Computed values

Formula; Space group; Functional; States at Fermi level with spin-orbit coupling [per eV per atom]
intermetallic U3Bi4; I-43d; r2SCAN+rVV10; 0.82
Cu2US4 (copper uranium sulfide); Imma; r2SCAN; 0.48
intermetallic Ir4Zn5Ga; C2/m; r2SCAN; 0.24
LaNiRhGaSb; P4/nmm; r2SCAN; 0.60